At the r2SCAN+rVV10 level, ordered Ba₀.₇₅Ca₀.₂₅Te (Cmmm) shows a conduction-band effective mass of 0.41 m_0.
At the hybrid DFT (HSE06) level, NbMoS3 (P21/m) shows a calculated band-gap energy of 0.00 eV.
At the r2SCAN+rVV10 level, La₄SnSiTe₂ (P2/m) shows an average Bader charge of La of 1.55 e, an average Bader charge of Sn of -1.71 e, an average Bader charge of Si of -1.88 e and an average Bader charge of Te of -1.31 e.
At the DFT (r2SCAN) level, La₅Pt₂Ag intermetallic (I4/mcm) shows a K0 of 45 GPa.